DFT results

Compound & Symmetry & System & Theory & Work function [eV] \\
\hline
Sc2SiS & - & (11-20) film, about 7 Å thick ({110} on the underlying cubic axes), with Y for the outermost Sc & r2SCAN meta-GGA & 3.64 \\
orthorhombic Pd2Rb4PoSe2S(010) & #25 & - & r2SCAN+rVV10 & 4.43 \\
tetragonal Au2Y(110) & #139 & - & r2SCAN meta-GGA & 3.76 \\
triclinic PtNi7Ge8(-111) & #2 & nonmagnetic calculation & r2SCAN meta-GGA & 4.63 \\